Simulation summary

r²SCAN with HSE06 band edges predicts that LaZn on Si(110) (remark: this method failed its lab check) has a Schottky barrier height for holes of 0.70 eV.